Calculations on chalcopyrite magnesium germanium phosphide with r²SCAN yield a (∂E$_{g}$/∂T)_V at 300 K of -0.38 meV/K, a band gap ZPR at fixed lattice parameters of -75 meV and an electron-phonon renormalization of the band gap at 300 K (fixed lattice) of -150 meV.
With HSE06, we obtain for CdSiN2 (space group Pna21) a high-frequency relative permittivity of 5.02, a refractive index of 2.24, an optical birefringence of 0.071, an electronic zero-frequency reflectivity R(0) of 0.147 and an optical polarizability of 6.48 Å³ per formula unit.
With r²SCAN+rVV10, we obtain for a MgPd (110)/YNiBi (110) stack a shortest interatomic distance across the interface of 2.68 Å and a dipole-induced potential shift at the interface of 0.56 eV.
With PBE0, we obtain for scandium tantalate (ScTaO$_{4}$) (space group I4$_{1}$/a) a calculated smallest direct gap of 6.634 eV.
With r²SCAN + SOC, we obtain for Na$_{2}$MgMnO$_{4}$ (space group P2/m) an anisotropy constant K of 0.099 MJ/m³ and a magnetocrystalline anisotropy energy of 0.050 meV per magnetic atom.
Calculations on CrMnRu$_{4}$Ga$_{2}$ (space group P4/mmm) with r²SCAN (remark: metallic, and in good metals electrons carry most of the heat) yield a ratio of bulk to shear moduli (K/G) of 1.87, a longitudinal sound velocity of 6.11 km/s, a transverse wave speed c$_{T}$ of 3.41 km/s, an average sound velocity of 3.80 km/s, a Debye temperature θ$_{D}$ of 478 K and a κ$_{ph}$,min of 1.3 W/mK.
Calculations on Ce$_{6}$BO$_{6}$N$_{3}$ (space group P2$_{1}$) with r²SCAN yield a volume of 14.8 A^3/atom.
Calculations on an In (101)/hexagonal MoS$_{2}$ (0001) stack with r²SCAN+rVV10 (remark: this method failed a lab check: work of separation) yield a work of separation of 0.52 J m⁻².